Pd3Au4Zn2 (Immm) by r²SCAN → mean Bader charge (Pd) -0.15 e, mean Bader charge (Au) -0.16 e, mean Bader charge (Zn) 0.54 e
K3Nd2SbTe6 (C2/m) by r2SCAN+rVV10 shifted to the HSE06 gap → refractive index at long wavelengths 2.80, electronic permittivity 7.81, refractive index at 589 nm 3.37, birefringence at long wavelengths 0.286, birefringence at 589 nm 0.647, onset of direct absorption at 1 per μm 2.47 eV
cubic NbFeSb(110)/monoclinic LiTa3O8(110) interface by r2SCAN+rVV10 → work of separation 0.87 J/m², shortest distance across 1.86 Å, interface dipole -1.35 eV
Zr2Pt2In (P4_2/mnm) by r²SCAN → permittivity at 633 nm (ε1) 4.8, permittivity at 633 nm (ε2) 22
largely disordered Y3Hf gate on a-HfO2, with 4.5 O/nm² at the interface by r2SCAN with HSE06 band edges (remark: a learned potential made the glass; doubtful) → hole barrier 4.562 eV
platinum by r²SCAN → lattice constant a 3.940 Å, density 21.18 g/cm³, mean distance to the nearest neighbour 2.786 Å, shortest distance between two atoms 2.786 Å; vs measured: a = 3.924 Å (cubic), density = 21.3 g/cm³ (293 K)
PdAg5Au2 (Cm) by r²SCAN → electrons per atom (filled shells, Pd 4d) 9.5, band centre from the Fermi level (filled shells, Pd 4d) -2.11 eV, electrons per atom (filled shells, Ag 4d) 9.9, band centre from the Fermi level (filled shells, Ag 4d) -4.60 eV, electrons per atom (filled shells, Au 5d) 9.8, band centre from the Fermi level (filled shells, Au 5d) -4.27 eV
Na2MgCrF7 (Imma) by r2SCAN+U → mean electron effective mass 11.00 m_e
orthorhombic Sr2ScGaO5, point defect Ga_{Sc}, in the growth environment that most promotes this defect by r2SCAN with HSE06 band edges → formation energy with Fermi level in mid gap 0.02 eV
AlI4 (P-1) by r2SCAN+rVV10 → mean Bader basin volume (Al) 7.0 Å³, mean Bader basin volume (I) 51.4 Å³
Fe5RuAl6 (P2/m) by r²SCAN → elastic constant (C46) 23.3 GPa
Ti4AgAl5 (P4/mmm), (110) surface, 8.0 Å film by HSE → calculated band gap 0.00 eV